Computed values

## V4Ba3O13 in C2/c, #15
r²SCAN results
G: 15.4 GPa
modulus of elasticity: 41.6 GPa
Poisson's ratio: 0.35
volumetric mass density: 4.05 g/cm³
incompressibility K: 41.3 GPa
A^U: 1.6

## In2Au2Ba in Pnma, #62
r²SCAN results
G: 18.5 GPa
modulus of elasticity: 50.3 GPa
Poisson's ratio: 0.36
volumetric mass density: 9.63 g/cm³
incompressibility K: 59.2 GPa
A^U: 0.56

## PdRuNb6 in Pm-3, #200
GGA-PBEsol results
G: 85 GPa
modulus of elasticity: 225 GPa

## SnCaB12 in Fm-3m, #225
r²SCAN results
G: 85.4 GPa
modulus of elasticity: 217 GPa
Poisson's ratio: 0.27
volumetric mass density: 3.31 g/cm³
incompressibility K: 156 GPa
A^U: 3.4

## AuCu2Zr2 in P4/mbm, #127
r²SCAN results
G: 60.6 GPa
modulus of elasticity: 160 GPa
Poisson's ratio: 0.32
volumetric mass density: 9.85 g/cm³
incompressibility K: 145 GPa
A^U: 0.41

## Na3LiMo6Se8 in P1
r²SCAN results
G: 25 GPa
modulus of elasticity: 63 GPa

## CuBSeS in I212121, #24
r²SCAN results
G: 60 GPa
modulus of elasticity: 151 GPa

## Al5FeHo in P4/mmm, #123
r²SCAN results
G: 74 GPa
modulus of elasticity: 175 GPa

## Sc6In2B in Fm-3m
r²SCAN results
G: 51.6 GPa
modulus of elasticity: 124 GPa
Poisson's ratio: 0.20
volumetric mass density: 4.35 g/cm³
incompressibility K: 70.2 GPa
A^U: 0.19

## C16H11ClOSe in P-1, #2
r2SCAN+rVV10 results
G: 5.2 GPa
modulus of elasticity: 13.7 GPa
Poisson's ratio: 0.31
volumetric mass density: 1.73 g/cm³
incompressibility K: 11.4 GPa
A^U: 2.4

## VMgO3 in P-1, #2
r2SCAN+U results
G: 90 GPa

## CaMgCu2Si2 in P-3m1
r²SCAN results
G: 55.5 GPa
modulus of elasticity: 135 GPa
Poisson's ratio: 0.22
volumetric mass density: 4.03 g/cm³
incompressibility K: 77.0 GPa
A^U: 0.66

## AgPt2Mg in P4/mmm, #123
r²SCAN results
G: 63.5 GPa
modulus of elasticity: 168 GPa
Poisson's ratio: 0.33
volumetric mass density: 13.7 g/cm³
incompressibility K: 160 GPa
A^U: 0.72

## Mg6ScLa in P4/mmm, #123
r²SCAN results
G: 29.2 GPa
modulus of elasticity: 70.8 GPa
Poisson's ratio: 0.21
volumetric mass density: 2.79 g/cm³
incompressibility K: 40.8 GPa
A^U: 1.4

## Ca3Cu3P4O16 in P21/c, #14
r²SCAN results
G: 43.6 GPa
modulus of elasticity: 110 GPa
Poisson's ratio: 0.26
volumetric mass density: 3.61 g/cm³
incompressibility K: 73.4 GPa
A^U: 0.34

## In6Au4Rb in P-6m2, #187
r²SCAN results
G: 23.3 GPa
modulus of elasticity: 62.4 GPa
Poisson's ratio: 0.34
volumetric mass density: 9.99 g/cm³
incompressibility K: 63.5 GPa
A^U: 0.08

## In2Mg2CaBa in P-3m1, #164
r²SCAN results
G: 23.7 GPa
modulus of elasticity: 57.1 GPa
Poisson's ratio: 0.20
volumetric mass density: 4.03 g/cm³
incompressibility K: 31.3 GPa
A^U: 0.50

## barium trisulfide (BaS3) in Aea2, #41
r2SCAN+rVV10 results
G: 7.4 GPa
modulus of elasticity: 20.5 GPa
Poisson's ratio: 0.39
volumetric mass density: 3.49 g/cm³
incompressibility K: 30.8 GPa
A^U: 5.1
observed: BaS3 (P-421m): density 3.94 g/cm³ (single crystal, X-ray density, X-ray diffraction)

## Ga2PtIrCo2Mn2 in P-4m2, #115
r²SCAN results
G: 76.5 GPa
modulus of elasticity: 202 GPa
Poisson's ratio: 0.32
volumetric mass density: 11.9 g/cm³
incompressibility K: 188 GPa
A^U: 1.9

## stannite CdCu2GeTe4
r²SCAN results
G: 23 GPa
modulus of elasticity: 59 GPa

## Pd4SiSb in Pnma, #62
r²SCAN results
G: 34 GPa
modulus of elasticity: 95 GPa

## TiTaRh in Cmcm
r²SCAN results
G: 75.5 GPa
modulus of elasticity: 202 GPa
Poisson's ratio: 0.33
volumetric mass density: 11.6 g/cm³
incompressibility K: 203 GPa
A^U: 0.27

## AlCa2Ge in Amm2, #38
r²SCAN results
G: 35.4 GPa
modulus of elasticity: 84.4 GPa
Poisson's ratio: 0.19
volumetric mass density: 2.83 g/cm³
incompressibility K: 45.1 GPa
A^U: 0.18

## cobalt(III) oxide (Co2O3) in C2/m, #12
r2SCAN+U results
G: 63 GPa
modulus of elasticity: 166 GPa